Calculated properties

Within DFT-r2SCAN, InHf3 (space group Pm-3m) is found to have an absorption cross section per particle volume (C_abs/V) for a small sphere immersed in water, 400 to 700 nm of 16 μm²/μm³ and an absorption cross section per particle volume (C_abs/V) for a small sphere immersed in water, 700 to 1350 nm of 3.9 μm²/μm³.

AlAg7 (space group Fmmm) was studied in DFT-PBEsol, where its volume per atom equals 16 A^3/atom.

inverse Heusler CoMn2Si (space group F-43m) was studied in HISS, where its calculated Eg equals 0.0 eV.

GaCdCsF6 (space group Imma) was studied in DFT-r2SCAN, where its electron effective mass along [010] equals 0.51 m0, its effective electron mass in the a direction equals 0.54 m0 and its c-axis electron effective mass equals 0.55 m0.

Within DFT-r2SCAN, AlSrP (space group Pnma) is found to have an Al 3p electron count per atom (filled states) of 2.2, a P 3p electron count per atom (filled states) of 4.4 and an occupied P 3p band centre relative to EF of -3.15 eV.

Cu2AsTeSe2 (space group Cmc21) was studied in DFT-HSE06, where its calculated Eg equals 0.0 eV.

Sn4Ca3 (space group Immm) was studied in DFT-r2SCAN, where its mean imaginary dielectric constant ε₂ due to interband transitions at wavelengths of 800 to 2500 nm equals 15.

Within r²SCAN+rVV10, Ba3Si2As4 (space group C2/c) (temp. 600 K) is found to have a κph of 0.75 W/mK, a κL (isotopically pure) of 0.76 W/mK, a lattice contribution to the thermal conductivity with 100 nm grains of 0.64 W/mK, a lattice contribution to the thermal diffusivity of 0.56 mm²/s, a volumetric specific heat at constant volume of 1.35 MJ/(m³ K) and a heat-capacity-weighted anharmonic linewidth-to-frequency ratio in percent of 4.1.

ScCsH2As2O8 (space group P21/c) was studied in DFT-HSE06, where its calculated Eg equals 6.0 eV.

Cu2YLaO2Se2 (space group P4mm) was studied in DFT-r2SCAN, where its average La Bader charge equals 2.02 e, its average Y Bader charge equals 2.17 e, its average Cu Bader charge equals 0.35 e, its average O Bader charge equals -1.38 e and its average Se Bader charge equals -1.06 e.

Ti5WPd4 (space group P4/mmm) was studied in DFT-r2SCAN, where its electronic density of states N(EF) with SO coupling equals 0.90 per eV per atom.

Pt3Rh2 (space group I4/mmm) was studied in PBEsol+DMFT, where its calculated Eg equals 0.0 eV.